Simulation summary

1. Zr6MoPd (space group I4/mmm): r²SCAN V_zz at the Mo nucleus -5.91 ×10²¹ V/m², η_Q(Mo) 0.00, absolute value of the nuclear quadrupole coupling constant of molybdenum 3.15 MHz, Mo NQR frequency ν_NQR (highest line) 0.944 MHz, V_zz at the Pd nucleus 3.64 ×10²¹ V/m², η_Q(Pd) 0.00
2. K2AlF5·H2O (space group Cmcm): r²SCAN V_zz at the H nucleus 3.73 ×10²¹ V/m², η_Q(H) 0.11, absolute value of the nuclear quadrupole coupling constant of hydrogen 0.258 MHz, H NQR frequency ν_NQR (highest line) 0.200 MHz
3. SrIrSn2Ge (space group I4mm): r²SCAN V_zz at the Sr nucleus 1.52 ×10²¹ V/m², η_Q(Sr) 0.00, absolute value of the nuclear quadrupole coupling constant of strontium 11.2 MHz, Sr NQR frequency ν_NQR (highest line) 1.87 MHz, V_zz at the Sn nucleus 29.4 ×10²¹ V/m², η_Q(Sn) 0.14
4. Mn3Rh2Se8 (space group C2/m): r²SCAN V_zz at the Rh nucleus 2.43 ×10²¹ V/m², η_Q(Rh) 0.35
5. Ru2AgZn9 (space group P4/mmm): r²SCAN V_zz at the Ru nucleus -0.29 ×10²¹ V/m², η_Q(Ru) 0.00, absolute value of the nuclear quadrupole coupling constant of ruthenium 3.19 MHz, Ru NQR frequency ν_NQR (highest line) 0.956 MHz, V_zz at the Ag nucleus 0.95 ×10²¹ V/m², η_Q(Ag) 0.00
6. K2Rh2NpSe6 (space group C2/m): r2SCAN+rVV10 V_zz at the K nucleus -2.87 ×10²¹ V/m², η_Q(K) 0.29, absolute value of the nuclear quadrupole coupling constant of potassium 4.19 MHz, K NQR frequency ν_NQR (highest line) 2.12 MHz, V_zz at the Rh nucleus -0.34 ×10²¹ V/m², η_Q(Rh) 0.38
7. Zr3Mn2Cu (space group P4/mmm): r²SCAN V_zz at the Mn nucleus -0.77 ×10²¹ V/m², η_Q(Mn) 0.00, absolute value of the nuclear quadrupole coupling constant of manganese 6.11 MHz, Mn NQR frequency ν_NQR (highest line) 1.83 MHz, V_zz at the Cu nucleus -1.07 ×10²¹ V/m², η_Q(Cu) 0.00
8. Ca(NH3)2(BH4)2 (space group Pbcn): r2SCAN+rVV10 V_zz at the Ca nucleus -3.98 ×10²¹ V/m², η_Q(Ca) 0.32, absolute value of the nuclear quadrupole coupling constant of calcium 3.93 MHz, Ca NQR frequency ν_NQR (highest line) 0.833 MHz, V_zz at the B nucleus -0.131 ×10²¹ V/m², η_Q(B) 0.88